Computed values

Within DFT-r2SCAN, Li$_{2}$PbCdO$_{4}$ (space group I-42m, #121) is found to have an energy above the ground-state hull of 42 meV per atom, an atomisation energy per atom of 3.76 eV atom⁻¹, a ρ$_{calc}$ of 6.55 g/cm³ and a spin-orbit-corrected formation energy per atom of -1.434 eV atom⁻¹.

Within r2SCAN+U, MnTaWO$_{6}$ (space group P4$_{2}$nm, #102) (at a temperature of 300 K) is found to have a cutoff frequency for 50% of the phonon heat transport of 62 cm-1 and a cutoff frequency for 90% of the phonon heat transport of 190 cm-1.

Cu$_{2}$HgSnTeSe$_{3}$ (space group Cm, #8) was studied in DFT-r2SCAN, where its V/N equals 26.0 A^3/atom.

Within DFT-r2SCAN, B2 ruthenium aluminide (space group Pm-3m, #221) is found to have a ρ$_{calc}$ of 8.02 g/cm³, an energy above the convex hull of competing phases of -74 meV per atom, an atomisation energy per atom of 5.66 eV atom⁻¹ and a density of states at the Fermi energy of 0.77 per eV per atom. Experimentally, it has a density of 7.95 g/cm³ (B2).